crystal  symmetry  method  remark  result
BiGaO2S  No. 99  vdW-DF2  -  cell volume V (5 atoms) 89.42 Å³
zinc-blende GaP  F-43m  PBE+D3  doubtful  cell volume V 163.7 Å³; number of atoms in the cell 8
Co2Ga2Ge  No. 164  N12  -  cell volume V 65.81 Å³; number of formula units Z 1
cubic GeS  No. 225  PBEsol  -  cell volume V 152.0 Å³; number of atoms in the cell 8
Sn4SeS3  No. 6  r2SCAN+rVV10  -  cell volume V 199.4 Å³; number of formula units Z 1; volume per atom 24.93 Å³
CaAgIn2  No. 160  r2SCAN  -  cell volume V (hexagonal axes, 12 atoms) 316.6 Å³; volume per atom 26.39 Å³
MnPd2Al2  No. 107  r2SCAN  -  cell volume V 144.8 Å³; number of atoms in the cell 10; volume per atom 14.48 Å³
Ba2Pd(AsO4)2  No. 12  r2SCAN+rVV10  -  cell volume V (26 atoms) 448.2 Å³
Pt4In3Tl  No. 69  PET-OMAD-S (machine-learned potential)  doubtful: it relaxed to a cell whose proportions differ from the given one's by over 8%  cell volume V 570.0 Å³; number of formula units Z 4; volume per atom 17.81 Å³
Ge  No. 63  Tersoff (force field)  -  cell volume V (24 atoms) 600.9 Å³
GaGeSe  No. 166  r2SCANh  -  cell volume V (hexagonal axes, 18 atoms) 445.5 Å³
Ti3MoRuCo  No. 99  PBE  -  cell volume V (6 atoms) 87.41 Å³